- HfZrPd (Fmmm, no. 69): PBE B0 128 GPa
- EuHfS3 (Pnma, no. 62): r²SCAN ρ 6.28 g/cm^3, energy above the convex hull of competing phases -17 meV atom⁻¹, atomization energy per atom 5.57 eV/atom
- Ba3P14 (P-4m2, no. 115): r2SCAN+rVV10 net magnetization 0.00 μB/atom
- Na3LiTi2O6 (C2/m, no. 12): HSE06 volume per atom 10.3 Å³/atom
- HgCl2 (P-3m1, no. 164): rev-vdW-DF2 net magnetization 0.00 μB/atom
- HfTaNbC3 (P3m1): revPBE density of electronic states g(E) within roughly 0.4 eV on either side of the Fermi level 0.279 states/eV per atom
- Na2CdSe2 (P-4m2, no. 115): r2SCAN+rVV10 ρ 3.98 g/cm^3, energy above the convex hull of competing phases 144 meV atom⁻¹, atomization energy per atom 2.73 eV/atom
- ZrTiN2 (P-6m2): r²SCAN basal-plane ρe-ph at 300 K 31.05 uOhm cm, ρc (phonon-limited, 300 K) 12.23 uOhm cm, electron-phonon coupling parameter 0.386, electronic mean free path at T = 300 K 7.886 nm